Crystal	Space group	Case	lab value	Theory	Result
Ca$_{3}$In$_{3}$Al	C2/m	-	-	r²SCAN	E$_{hull}$ 44 meV atom⁻¹; atomisation energy per atom 2.93 eV/atom; electronic DOS g(E$_{F}$) 0.52 per eV per atom; unenhanced Sommerfeld coefficient γ 8.61 mJ/(mol K²); crystallographic density D$_{x}$ 4.10 g/cm3
Hf$_{2}$MoPd	Cmmm	-	-	PBEsol+DMFT	electronic heat capacity coefficient 7.100 mJ/(mol K²)
Co$_{4}$Al$_{11}$	P$\bar{1}$	-	-	r²SCAN	E$_{hull}$ 75 meV atom⁻¹; atomisation energy per atom 4.21 eV/atom; electronic DOS g(E$_{F}$) 0.34 per eV per atom; unenhanced Sommerfeld coefficient γ 12.2 mJ/(mol K²); crystallographic density D$_{x}$ 4.38 g/cm3
TaNbZn4Tl2	P4/mmm	2 + 2 superlattice	-	PBEsol+DMFT	electronic heat capacity coefficient 6.016 mJ/(mol K²)
YbMn2Si2	I4/mmm	-	-	r²SCAN	E$_{hull}$ 0.0 meV atom⁻¹; atomisation energy per atom 4.14 eV/atom; electronic DOS g(E$_{F}$) 0.56 per eV per atom; unenhanced Sommerfeld coefficient γ 6.60 mJ/(mol K²); crystallographic density D$_{x}$ 6.74 g/cm3; formation energy with SOC -0.584 eV/atom
ScRh$_{3}$C	Pm$\bar{3}$m	-	-	PBEsol+DMFT	electronic heat capacity coefficient 1.355 mJ/(mol K²)
Rh2CoAl3	P4/mmm	-	-	PBEsol+DMFT	electronic heat capacity coefficient 6.696 mJ/(mol K²)
Y$_{3}$SbSe	Pnma	-	-	r2SCAN+rVV10	E$_{hull}$ 44 meV atom⁻¹; atomisation energy per atom 5.07 eV/atom; electronic DOS g(E$_{F}$) 0.51 per eV per atom; unenhanced Sommerfeld coefficient γ 6.00 mJ/(mol K²); crystallographic density D$_{x}$ 5.83 g/cm3; formation energy with SOC -1.367 eV/atom
AgTeO$_{4}$	P2$_{1}$/c	-	-	r²SCAN	vib. entropy (50 K) 7.2 J/(mol K); vib. entropy (100 K) 28.8 J/(mol K); vib. entropy (200 K) 76.8 J/(mol K); vib. entropy (298 K) 117.6 J/(mol K); vib. entropy (600 K) 207.6 J/(mol K); vib. entropy (1000 K) 280.8 J/(mol K)
Sr$_{2}$La$_{2}$MgRuO$_{8}$	P4/mmm	-	-	r²SCAN	E$_{hull}$ 57 meV atom⁻¹; atomisation energy per atom 5.88 eV/atom; electronic DOS g(E$_{F}$) 0.11 per eV per atom; unenhanced Sommerfeld coefficient γ 3.6 mJ/(mol K²); crystallographic density D$_{x}$ 6.18 g/cm3
MnCrF$_{5}$	C2/c	-	-	r2SCAN+U	vib. entropy (50 K) 13.3 J/(mol K); vib. entropy (100 K) 47.6 J/(mol K); vib. entropy (200 K) 116.2 J/(mol K); vib. entropy (298 K) 169.4 J/(mol K); vib. entropy (600 K) 280.0 J/(mol K); vib. entropy (1000 K) 366.1 J/(mol K)
LiRaYS$_{3}$	Cmcm	-	-	r²SCAN	vib. entropy (50 K) 22.8 J/(mol K); vib. entropy (100 K) 63.6 J/(mol K); vib. entropy (200 K) 135.0 J/(mol K); vib. entropy (298 K) 186.6 J/(mol K); vib. entropy (600 K) 286.2 J/(mol K); vib. entropy (1000 K) 361.2 J/(mol K)
GeTeSe	P2$_{1}$/m	-	GeTeSe (α): density = 5.6 g/cm³	r2SCAN+rVV10	E$_{hull}$ 76 meV atom⁻¹; atomisation energy per atom 3.19 eV/atom; electronic DOS g(E$_{F}$) 0.03 per eV per atom; unenhanced Sommerfeld coefficient γ 0.18 mJ/(mol K²); crystallographic density D$_{x}$ 5.74 g/cm3; formation energy with SOC -0.097 eV/atom
Cu3Au-type TiPt$_{3}$	-	-	-	r²SCAN	C$_{v}$(50 K) 35.6 J/(mol K); C$_{v}$(100 K) 71.6 J/(mol K); C$_{v}$(200 K) 91.2 J/(mol K); C$_{v}$(298 K) 95.6 J/(mol K); C$_{v}$(600 K) 98.8 J/(mol K); C$_{v}$(1000 K) 99.6 J/(mol K)
L12 NbIr$_{3}$	-	-	-	PBEsol+DMFT	electronic heat capacity coefficient 3.452 mJ/(mol K²)
In$_{7}$HfV$_{7}$O$_{28}$(CO$_{4}$)	Cm	-	-	a learned potential, harmonic, at constant volume, without any electrons' part, on a structure that the potential relaxed and DFT didn't	constant-volume heat capacity C$_{V}$ at 298 K (MLIP, harmonic approximation) 859 J/(mol K)
MnRh$_{2}$Ir$_{5}$	I4/mmm	-	-	r²SCAN	E$_{hull}$ 18 meV atom⁻¹; atomisation energy per atom 6.34 eV/atom; electronic DOS g(E$_{F}$) 0.98 per eV per atom; unenhanced Sommerfeld coefficient γ 18.48 mJ/(mol K²); crystallographic density D$_{x}$ 18.2 g/cm3; formation energy with SOC -0.132 eV/atom
ScPb$_{2}$NbO$_{6}$	Amm2	-	-	r²SCAN	lowest optical-branch frequency at the BZ center (negative for an imaginary mode) 47.06 cm-1; mean linear thermal expansivity at room temperature 3.162 ×10⁻⁶ K⁻¹; overall Grueneisen parameter (T = 300 K) 0.407; heat capacity at room temperature under constant pressure 203.8 J/(mol K); 298.15 K entropy 255.5 J/(mol K)
Ba$_{6}$Sr$_{5}$Mg	Immm	-	-	r²SCAN	E$_{hull}$ 29 meV atom⁻¹; atomisation energy per atom 1.91 eV/atom; electronic DOS g(E$_{F}$) 0.67 per eV per atom; unenhanced Sommerfeld coefficient γ 19.0 mJ/(mol K²); crystallographic density D$_{x}$ 3.06 g/cm3
sudburyite (PdSb)	P63/mmc	-	density = 9.37 g/cm³ (sudburyite)	r²SCAN	E$_{hull}$ 0.0 meV atom⁻¹; atomisation energy per atom 3.75 eV/atom; electronic DOS g(E$_{F}$) 0.41 per eV per atom; unenhanced Sommerfeld coefficient γ 1.92 mJ/(mol K²); crystallographic density D$_{x}$ 9.19 g/cm3; formation energy with SOC -0.422 eV/atom
MgCd3Te4	P-43m	-	-	r2SCAN+rVV10	vib. entropy (50 K) 77.6 J/(mol K); vib. entropy (100 K) 166.4 J/(mol K); vib. entropy (200 K) 285.6 J/(mol K); vib. entropy (298 K) 360.8 J/(mol K); vib. entropy (600 K) 497.6 J/(mol K); vib. entropy (1000 K) 599.2 J/(mol K)
Sc$_{2}$ZnAs	Amm2	-	-	r²SCAN	E$_{hull}$ 102 meV atom⁻¹; atomisation energy per atom 4.00 eV/atom; electronic DOS g(E$_{F}$) 0.60 per eV per atom; unenhanced Sommerfeld coefficient γ 5.68 mJ/(mol K²); crystallographic density D$_{x}$ 5.04 g/cm3
YSi$_{3}$	I4/mmm	-	-	r²SCAN	vib. entropy (50 K) 6.4 J/(mol K); vib. entropy (100 K) 28.8 J/(mol K); vib. entropy (200 K) 74.4 J/(mol K); vib. entropy (298 K) 108.4 J/(mol K); vib. entropy (600 K) 174.4 J/(mol K); vib. entropy (1000 K) 224.8 J/(mol K)
Ba$_{7}$In$_{4}$Ge$_{9}$	Fmm2	-	-	r²SCAN	E$_{hull}$ 57 meV atom⁻¹; atomisation energy per atom 3.53 eV/atom; electronic DOS g(E$_{F}$) 0.50 per eV per atom; unenhanced Sommerfeld coefficient γ 23.6 mJ/(mol K²); crystallographic density D$_{x}$ 5.51 g/cm3
A15 Nb$_{3}$Te	-	-	-	PBEsol+DMFT	electronic heat capacity coefficient 5.848 mJ/(mol K²)
Y$_{2}$PtAu$_{3}$Al$_{4}$	P$\bar{4}$m2	-	-	r²SCAN	E$_{hull}$ 31 meV atom⁻¹; atomisation energy per atom 4.73 eV/atom; electronic DOS g(E$_{F}$) 0.42 per eV per atom; unenhanced Sommerfeld coefficient γ 9.9 mJ/(mol K²); crystallographic density D$_{x}$ 9.29 g/cm3; formation energy with SOC -0.902 eV/atom
Zr$_{6}$C$_{2}$N	P4$_{2}$/mnm	-	-	r²SCAN	E$_{hull}$ 52 meV atom⁻¹; atomisation energy per atom 6.94 eV/atom; electronic DOS g(E$_{F}$) 0.65 per eV per atom; unenhanced Sommerfeld coefficient γ 13.86 mJ/(mol K²); crystallographic density D$_{x}$ 6.42 g/cm3
Cu$_{2}$NiO$_{2}$	C2/c	-	-	r2SCAN+U	vib. entropy (50 K) 15.5 J/(mol K); vib. entropy (100 K) 44.5 J/(mol K); vib. entropy (200 K) 93.0 J/(mol K); vib. entropy (298 K) 130.5 J/(mol K); vib. entropy (600 K) 208.0 J/(mol K); vib. entropy (1000 K) 269.0 J/(mol K)
Ag$_{3}$Ge	Pm$\bar{3}$m	-	-	DFT-LDA	lowest optical-branch frequency at the BZ center (negative for an imaginary mode) 89.55 cm-1; mean linear thermal expansivity at room temperature 19.12 ×10⁻⁶ K⁻¹; overall Grueneisen parameter (T = 300 K) 2.817; heat capacity at room temperature under constant pressure 103.04 J/(mol K); 298.15 K entropy 177.04 J/(mol K)
LaCo$_{2}$	P6/mmm	(11$\bar{2}$0) surface plane, thickness t = 9.7 Å	-	PBEsol+DMFT	electronic heat capacity coefficient 40.83 mJ/(mol K²)
Ag$_{5}$Os$_{2}$Cl$_{12}$	P$\bar{1}$	-	-	r2SCAN+rVV10	E$_{hull}$ 58 meV atom⁻¹; atomisation energy per atom 3.18 eV/atom; electronic DOS g(E$_{F}$) 0.31 per eV per atom; unenhanced Sommerfeld coefficient γ 13.7 mJ/(mol K²); crystallographic density D$_{x}$ 4.90 g/cm3; formation energy with SOC -0.610 eV/atom
Cs$_{3}$TlMn$_{2}$Cl$_{9}$	P$\bar{3}$m1	-	-	r2SCAN+U+rVV10	E$_{hull}$ 27 meV atom⁻¹; electronic DOS g(E$_{F}$) 0.11 per eV per atom; unenhanced Sommerfeld coefficient γ 4.1 mJ/(mol K²); crystallographic density D$_{x}$ 4.03 g/cm3; formation energy with SOC -1.807 eV/atom